ClCu3S3Te (11-20) (No. 160), terminated by half a plane of S, with Cu beneath, from the bulk band edges | r2SCAN | VBM depth below vacuum 5.36 eV
AlNb5P2 (No. 140) | r2SCAN | Drude plasma energy 4.0 eV | r.m.s. band velocity at the Fermi level 0.46 ×10⁶ m/s | spin-summed density of states at the Fermi energy 0.47 per eV per atom | Eliashberg coupling constant λ 0.50 | transport EPC parameter 0.49 | phonon energy ħω where cumulative λtr(ω) reaches λtr/2 22 meV
Au2O10Se3 (No. 36), N replacing O, site 8b at 0.17 0.28 0.54 | r2SCAN+rVV10 with HSE06 band edges (remark: further charges may be stable) | no. of unpaired electrons for defect charge +1 0.00 | no. of unpaired electrons for defect charge 0 1
cubic barium zirconate | r2SCAN | band center of the strongest IR absorption 198 1/cm | integrated intensity of the strongest infrared absorption band 3336 km/mol | IR intensity summed over all modes 6864 km/mol | highest polar LO phonon frequency 691 1/cm
Cs2MgCdBr6 (R-3m) | r2SCAN+rVV10 | E_above_hull 12 meV/atom | cohesion energy 3.05 eV per atom | density ρ 4.51 g/cm3
Y10In3As3 (P-62m) | r2SCAN | ωp 1.20 eV | rms band velocity at the Fermi level 2.11 ×10⁵ m/s | product of resistivity and mean free path 81.0 ×10⁻¹⁶ Ω m² | minimum plasma energy ħω_p 1.05 eV | ωp,max 1.27 eV | resistivity–mean free path product along the best axis 78.9 ×10⁻¹⁶ Ω m²
Hf5In6Ti (No. 71) | r2SCAN | N_5d(EF) of Hf in states/(eV·Hf atom) 0.85 | N_3d(EF) of Ti in states/(eV·Ti atom) 1.22 | N_5s(EF) of In in states/(eV·In atom) 0.019 | N_5p(EF) of In in states/(eV·In atom) 0.18
tetragonal CaO6Sr2W | r2SCAN | E_above_hull 17 meV/atom | cohesion energy 6.11 eV per atom | density ρ 5.94 g/cm3 | spin-orbit-corrected formation energy per atom -3.036 eV per atom
Ag2GdO4 (No. 15) | r2SCAN | effective mass of holes at 18° to the c-axis 5.3 m0 | hole effective mass at 18° from the a* axis 15 m0 | effective mass of holes in the b direction 49 m0
C3HfTaV (110) (No. 107), 8.8 Å film | HSE06 | density of states N(E) averaged over approximately EF ± 0.2 eV 0.284 states/eV per atom
Ba4In2O7 (No. 63) | r2SCAN+rVV10 | computed bandgap 2.01 eV
AlAuCaGa (No. 12) | r2SCAN | N_3d(EF) of Ca in states/(eV·Ca atom) 0.29 | N_5d(EF) of Au in states/(eV·Au atom) 0.054 | N_4s(EF) of Ga in states/(eV·Ga atom) 0.032 | N_4p(EF) of Ga in states/(eV·Ga atom) 0.30 | N_3p(EF) of Al in states/(eV·Al atom) 0.25
CHf4N2 (No. 1), P1 order with 75% unlike pairs | r2SCAN | mean atomic volume 13.6 Å^3/atom
Ag2PtSc3 (No. 123) | r2SCAN | reflectivity (450 nm) 29 % | reflectivity (550 nm) 37 % | reflectivity (633 nm) 52 % | reflectivity (650 nm) 53 %
Ge4La2Pt3Si (No. 115) | r2SCAN | bare conduction-electron plasma energy Ep 3.75 eV | smallest principal Drude plasma energy ħω_p 2.69 eV | energy of the lowest plasmon mode 14.49 eV | localized surface plasmon resonance quality factor −ε1/ε2 at 633 nm 0.09 | αs (opaque sample) 42 % | visible light transmittance of a 10 nm film 25 %
Cl6Mn2Pb (No. 162), +1% uniaxial strain along [0001] | PBEsol+DMFT | largest long-lived d-shell local moment in the paramagnetic state 4.850 μB | largest equal-time local magnetic moment of any d shell 4.864 μB
barium diselenite (No. 14), electron transport | HSE06+SOC | S (900 K, doping 1e+18 cm⁻³) -766 μV/K | S (900 K, doping 1e+19 cm⁻³) -568 μV/K | S (900 K, doping 1e+20 cm⁻³) -369 μV/K | S (900 K, doping 1e+21 cm⁻³) -171 μV/K
Cs4As2O7 (C2) | HSE06 | computed min. direct gap 5.49 eV | computed E_gap with SO coupling 5.49 eV
CaGaNi2Sc (No. 44) | r2SCAN | energy width ΔE of the hyperbolic window 0.00 eV | average interband ε₂ between 800 and 2500 nm 28
Ru2SbTe3 (No. 6) | r2SCAN | product of resistivity and electron mean free path along the least favourable axis 79.6 ×10⁻¹⁶ Ω m²
PbFCl-type ClOPm | r2SCAN | conduction-band effective mass parallel to the ab plane 0.46 m0 | electron effective mass me* along the c direction 0.70 m0
Ni2Pt3Rh (No. 123) | r2SCAN | product of resistivity and electron mean free path along the least favourable axis 8.78 ×10⁻¹⁶ Ω m² | current spin polarization 12 %
strontium pyrotantalate (010) (No. 63) | r2SCAN | γ_surf 0.55 J/m^2
Ba3N4W (No. 61) | r2SCAN | average net Bader charge per Ba atom 1.43 e | average net Bader charge per W atom 2.26 e | average net Bader charge per N atom -1.64 e